Simulation summary

Formula; Space group; Case; Theory; Remark; (+1/0) CTL above the VBM [eV]; (+1/0) CTL below the CBM [eV]
Ca3OSi; Pnma; Cl_{O}; r2SCAN with HSE06 band edges; further charges may be stable; 0.61; 0.00
amorphous Si3N4; -; Sn on Si's site, mean over sites; HSE; "this method failed its lab check in oxides; a learned potential made the glass; the carrier often lies away from the defect"; 0.37; 3.84